Calculated properties

When electrons in LiAsF6·3H2O (space group P63mc) is calculated with r2SCAN + spin-orbit coupling, the highest power factor over relaxation time (300 K) is 3.9 ×10¹⁰ W/(m K² s), the highest power factor over relaxation time (600 K) is 9.9 ×10¹⁰ W/(m K² s) and the highest power factor over relaxation time (900 K) is 15 ×10¹⁰ W/(m K² s).